First-principles data

Q: What does r2SCAN+SOC give for C10H10Cl2N2O [P-1]?
A: The valence spin splitting is 0.00 meV, the valence spin splitting coefficient α is 0.00 eV Å, the conduction spin splitting is 0.00 meV and the conduction spin splitting coefficient α is 0.00 eV Å.

Task: estimate the r2SCAN result for MgNi5Al6 [Cmmm].
Answer: permittivity at 633 nm (ε1) 3.2 and permittivity at 633 nm (ε2) 18

Task: estimate the r2SCAN+rVV10 result for K2LaCl5 [Pnma, No. 62].
Answer: quadrupole coupling size (La) 32.2 MHz and highest NQR line (La) 6.44 MHz

Q: What does r2SCAN+rVV10 with HSE06 band edges give for ScS(100) [Fm-3m] deposited on NaF(100) [Fm-3m] (remark: this method failed a lab check: a barrier's change between two metals on one substrate)?
A: The electron barrier is 2.71 eV and the hole barrier is 6.12 eV.

Q: What does r2SCAN with HSE06 band edges give for a La-for-Ca substitution in CaTi2O5 [Pbam, No. 55] (at the allowed chemical potentials that minimize its formation energy) (remark: further charges may be stable; Its formation energy is below zero at every Fermi level, so either the crystal takes up this defect in bulk, or a competing phase that would limit it isn't listed)?
A: The formation energy with Fermi level in mid gap is -1.93 eV.

Q: What does r2SCAN shifted to the HSE06 gap give for BaAg2PdF6 [C2/m, No. 12]?
A: The onset of direct absorption at 1 per μm is 3.59 eV, the calculated onset above band gap is 0.30 eV, the onset of direct absorption at 10 per μm is 6.47 eV, the direct absorption at 589 nm is 0.00 per μm and the efficiency of an ideal solar cell 0.5 μm thick by direct absorption is 0.6 %.

Q: What does r2SCAN give for BaMgAuAl2 [Imm2, No. 44]?
A: The field gradient Vzz (Ba) is 7.25 ×10²¹ V/m², the field gradient's asymmetry (Ba) is 0.47, the quadrupole coupling size (Ba) is 41.4 MHz, the highest NQR line (Ba) is 21.4 MHz, the field gradient Vzz (Mg) is 0.16 ×10²¹ V/m² and the field gradient's asymmetry (Mg) is 0.97.

Q: What does r2SCAN+rVV10 give for SeBr2 [Fd-3m, No. 227]?
A: The field gradient Vzz (Se) is 0.00 ×10²¹ V/m², the field gradient Vzz (Br) is 87.0 ×10²¹ V/m², the field gradient's asymmetry (Br) is 0.00, the quadrupole coupling size (Br) is 650 MHz and the highest NQR line (Br) is 325 MHz.

Q: What does r2SCAN give for Ba3HfZr2O9 [P-3m1, No. 164]?
A: The highest phonon frequency is 805 cm-1, the mean phonon frequency is 280 cm-1, the Debye temperature of the mean phonon frequency is 537 K, the widest phonon gap is 131 cm-1, the zero point energy is 52.0 meV/atom and the isochoric specific heat at 298 K is 0.341 J/(g K).

Task: estimate the r2SCAN result for Ni2Pd5Au2 [P-1, No. 2].
Answer: states at the Fermi level per eV per atom of its element (Ni 3d) 0.96, states at the Fermi level per eV per atom of its element (Pd 4d) 0.51 and states at the Fermi level per eV per atom of its element (Au 5d) 0.17

Task: estimate the r2SCAN+rVV10 result for ordered CdSe0.8S0.2 [P3m1, No. 156].
Answer: calculated non-polar reference's band gap 0.82 eV

Q: What does PET-MAD-S 1.6 (machine-learned potential) give for Ag2As2S7 [C2/m, No. 12]?
A: The lowest optical phonon at the zone centre (negative if imaginary) is -271.3 cm⁻¹.